* KLiBe2P2 (space group P-3m1, #164): DFT-HSE06 computed band gap E_g 2.13 eV
* ordered InAs0.5P0.5 (space group I-42d, #122): HSE06+D3 computed band gap E_g 1.09 eV
* K3ThF8 (space group Pm-3m): DFT-r2SCAN computed band gap E_g 0.00 eV
* Cs2KThAt6 (space group P4/mmm, #123): r²SCAN+rVV10 computed band gap E_g 0.00 eV